Task: estimate the TPSS result for BaPtSb in P6̄m2, no. 187.
Answer: unit cell volume 88.96 Å³, number of formula units Z 1 and volume per atom 29.65 Å³